Within r2SCAN, Dy4O5Se in P-3m1 is found to have a bulk modulus of 140 GPa. cubic O6 Sc3 Y1 in Ia-3 was studied in r2SCAN, where its electron density of states mass equals 1.1 m_e, its effective density of conduction states at 300 K equals 2.8e+19 per cm³, its distance to the next conduction band equals 0.61 eV, its hole mass equals 3.4 m_e, its hole density of states mass equals 8.0 m_e and its effective density of valence states at 300 K equals 5.7e+20 per cm³. Within MACE-MPA-0 (machine-learned potential), monoclinic Ca2 Mo1 O6 Sc1 in C2/m is found to have a bulk modulus of 148 GPa. orthorhombic Al1 In2 Mg3 in Cmmm was studied in r2SCAN, where its volume equals 21.4 Å³ per atom. tetragonal As1 Mo5 Si2 in I4/mcm was studied in r2SCAN, where its theoretical band gap equals 0.00 eV. Within r2SCAN+D4, K4Rb2Au4BrCl in I-4m2 (remark: doubtful: it includes the strain energy of another functional's geometry) is found to have a formation energy of -0.87 eV per atom. Within HSE06, the (Ta_Hf + Ga_Hf) complex in ordered Hf0.5Zr0.5O2 in Pc (an ordered alloy) (remark: some electrons of Ga_Hf–Ta_Hf(-4) may be the host's own; the host may rearrange around Ga_Hf–Ta_Hf(-4)) is found to have a net spin moment (charge -4) of 0 μB. Within the study of adsorption in the RPA (on RPBE's orbitals and structures), the (001) surface of TaPd3Pt4 in I4/mmm is found to have an energy of CO on one atom less that at its best other site, in the RPA of 0.35 eV.